Computed values

Q: What does r2SCAN meta-GGA give for CSn7 (Pm, monoclinic)?
A: The mean distance from the Sn site to its first shell of neighbours is 2.717 Å.